InAlTe<sub>2</sub> [P-6m2, hexagonal] | vdW-DF-C09 | unit cell volume 265.3 Å³ | number of formula units Z 2
face-centered cubic Pt | PBE | unit cell volume 62.54 Å³ | number of atoms in the cell 4
PbCu<sub>16</sub>Cd<sub>7</sub>Si<sub>8</sub>S<sub>32</sub> [Cm, monoclinic] | HSE06 | conventional cell volume 2519 Å³ | number of atoms in the cell 128
AgCuGa<sub>2</sub>Te<sub>3</sub>Se [P1, triclinic] | HSE06 | unit cell volume (8 atoms) 222.1 Å³ | volume per atom 27.76 Å³